Computed values

According to SevenNet-0 (machine-learned potential), SrAgCl₆ (R-3m) has a volume per atom of 29 Å3/atom.
At the DFT (r2SCAN) level, Ba₃Dy₄O₉ (R32) shows an electron DOS effective mass of 0.74 m0, an effective DOS Nc (T = 300 K) of 1.6e+19 per cm³, a CB1–CB2 separation of 0.94 eV, an effective mass of a hole (m*h) of 3.1 m0, a hole DOS mass mdh of 3.6 m0 and a VB effective density of states at 300 K of 1.7e+20 per cm³.
At the DFT (r2SCAN) level, Fe4Pt5 (I4/mmm) (remark: the magnetic order is undecided) shows a largest local moment of 3.34 μB, a magnetic polarization J of 1.36 T, an absolute spin polarisation at the Fermi level of 52 % and an E(lowest non-FM order) − E(FM) of 2 meV per magnetic atom.
According to DFT (r2SCAN), TbCo₂P (Pnma) (without spin polarization) has an E_form of -0.6 eV/atom.